Computed values

At the r²SCAN level, CsRe(H₃PO₄)(HPO₄)₂ [P1̄, triclinic] shows a phonon entropy Sph(50 K) of 53 J/(mol K), a phonon entropy Sph(100 K) of 125 J/(mol K), a phonon entropy Sph(200 K) of 251 J/(mol K), a phonon entropy Sph(298 K) of 356 J/(mol K), a phonon entropy Sph(600 K) of 614 J/(mol K) and a phonon entropy Sph(1000 K) of 845 J/(mol K).

According to r²SCAN, chalcopyrite BeSiN₂ [I4̄2d, tetragonal] has a phonon entropy Sph(50 K) of 0.4 J/(mol K), a phonon entropy Sph(100 K) of 2.0 J/(mol K), a phonon entropy Sph(200 K) of 12.4 J/(mol K), a phonon entropy Sph(298 K) of 28.0 J/(mol K), a phonon entropy Sph(600 K) of 74.8 J/(mol K) and a phonon entropy Sph(1000 K) of 119.6 J/(mol K).

According to r2SCAN+U, MgFeRhO₄ [P4₁22, tetragonal] has a phonon entropy Sph(50 K) of 4.2 J/(mol K), a phonon entropy Sph(100 K) of 21.0 J/(mol K), a phonon entropy Sph(200 K) of 67.2 J/(mol K), a phonon entropy Sph(298 K) of 113.4 J/(mol K), a phonon entropy Sph(600 K) of 216.3 J/(mol K) and a phonon entropy Sph(1000 K) of 301.0 J/(mol K).

According to r²SCAN, InP4N7 [Pmn21] has a phonon entropy Sph(50 K) of 16 J/(mol K), a phonon entropy Sph(100 K) of 43 J/(mol K), a phonon entropy Sph(200 K) of 104 J/(mol K), a phonon entropy Sph(298 K) of 163 J/(mol K), a phonon entropy Sph(600 K) of 312 J/(mol K) and a phonon entropy Sph(1000 K) of 446 J/(mol K).

According to r²SCAN, Al₂(HPO₃)₃ [P6₃/m, hexagonal] has a phonon entropy Sph(50 K) of 12 J/(mol K), a phonon entropy Sph(100 K) of 44 J/(mol K), a phonon entropy Sph(200 K) of 128 J/(mol K), a phonon entropy Sph(298 K) of 207 J/(mol K), a phonon entropy Sph(600 K) of 405 J/(mol K) and a phonon entropy Sph(1000 K) of 586 J/(mol K).

At the r2SCAN+U level, NiMnCr₂O₆ [R3, rhombohedral] shows a phonon entropy Sph(50 K) of 3 J/(mol K), a phonon entropy Sph(100 K) of 20 J/(mol K), a phonon entropy Sph(200 K) of 78 J/(mol K), a phonon entropy Sph(298 K) of 139 J/(mol K), a phonon entropy Sph(600 K) of 284 J/(mol K) and a phonon entropy Sph(1000 K) of 404 J/(mol K).

At the r²SCAN level, Ba₃Hf₂O₇ [I4/mmm, tetragonal] shows a phonon entropy Sph(50 K) of 31 J/(mol K), a phonon entropy Sph(100 K) of 103 J/(mol K), a phonon entropy Sph(200 K) of 229 J/(mol K), a phonon entropy Sph(298 K) of 324 J/(mol K), a phonon entropy Sph(600 K) of 515 J/(mol K) and a phonon entropy Sph(1000 K) of 664 J/(mol K).

At the r²SCAN level, elpasolite Cs₂NaErF₆ shows a phonon entropy Sph(50 K) of 47 J/(mol K), a phonon entropy Sph(100 K) of 129 J/(mol K), a phonon entropy Sph(200 K) of 255 J/(mol K), a phonon entropy Sph(298 K) of 343 J/(mol K), a phonon entropy Sph(600 K) of 509 J/(mol K) and a phonon entropy Sph(1000 K) of 635 J/(mol K).